Computed values

Q: What does PET-MAD-S 1.6 (machine-learned potential) give for AuAgIn3Sn in Pmm2?
A: The lowest optical phonon at the zone centre (negative if imaginary) is 38.58 cm⁻¹.

Task: estimate the BLYP+U result for AlVO4 in F-43m (+1% biaxial strain parallel to (001)).
Answer: lowest optical phonon at the zone centre (negative if imaginary) 47.51 cm⁻¹

Task: estimate the LDA result for PbSnAs2 in I-42d.
Answer: lowest optical phonon at the zone centre (negative if imaginary) 33.43 cm⁻¹

Task: estimate the HSE06 result for Mg2Cd3SeTe4 in R3m (+2.4% biaxial strain in the (10-10) plane).
Answer: lowest optical phonon at the zone centre (negative if imaginary) 23.21 cm⁻¹